Simulation summary

CaCu$_2$GaSi (calcium copper gallium silicide) (space group I4mm) | DFT (r2SCAN) | cell volume V: 168.2 Å³ | number of atoms in the cell: 10